DFT results

compound, space group, theory, minimum spin-wave velocity [km/s]
VTi₂Hf, #123, DFT (r2SCAN), 27